Calculated properties

compound & space group & theory & remark & result \\
\hline
matteuccite (NaHSO4·H2O) & - & r2SCAN shifted to the HSE06 gap & - & threshold energy for direct absorption of 1 per micrometer 8.25 eV; computed excess of the optical onset over the energy gap 0.79 eV; threshold energy for direct absorption of 10 per micrometer 9.59 eV; α_dir(589 nm) 0.00 per μm; ideal PCE at 0.5 μm absorber thickness (direct transitions only) 0.0 % \\
hexagonal AuC2Sc4Si & P-6m2, hexagonal & DFT (r2SCAN) & - & NN Sc–C separation 2.25 Å; NN Sc–Si separation 2.88 Å; NN Sc–Au separation 2.92 Å \\
MgHgZn2S4 & I-42m & GLLB-SC & - & computed lowest direct band-gap energy E_dir 3.005 eV \\
monoclinic Bi2S3Sb2Te3 & Pm, monoclinic & r2SCAN+rVV10 & doubtful: the gap is so narrow that the bands may be inverted & m_h* (harmonic average over directions) 0.161 m_0 \\